First-principles data

Crystal; Symmetry; Theory; ΔEf [eV per atom]; lab value
ScCoRu; No. 74; DFT (r2SCAN); -0.34; -
ZrAu2; No. 139; rVV10; -0.58; -
Be2SiO4; R-3; BEEF-vdW, with its ensemble's spread; -2.78; formation enthalpy -2146 kJ/mol (trigonal, 298 K)
Hf3Zr3FeGa2; P-62m; DFT (r2SCAN); -0.31; -